Calculated properties

GdAlO3 perovskite (Pnma) / DFT-r2SCAN / conventional cell volume (20 atoms) 207.4 Å³
Al2Au2La (P4/nmm) / DFT-r2SCAN / unit-cell volume 208.0 Å³ / number of formula units Z 2 / volume per atom 20.80 Å³
Br6MgSbTl (P-31c) / PET-OMat-S (machine-learned potential) / unit cell volume 661.0 Å³ / number of atoms in the cell 18 / volume per atom 36.72 Å³
GaMg5Sn6 (Cmmm) / DFT-r2SCAN / unit cell volume (24 atoms) 560.9 Å³
FeAsO4 (P-1) / r2SCAN+U+rVV10 / unit cell volume 156.0 Å³ / number of formula units Z 2 / volume per atom 13.00 Å³
MgGa2SnAs4 (I-42m) / DFT-HSE06 / volume of the conventional unit cell (Z = 2) 403.4 Å³
O12Y4Zr3 (P1) / DFT-HSE06 / unit-cell volume 250.2 Å³ / number of atoms in the cell 19
NdScSi (I4/mmm) / DFT-r2SCAN / conventional cell volume 293.9 Å³ / number of atoms in the cell 12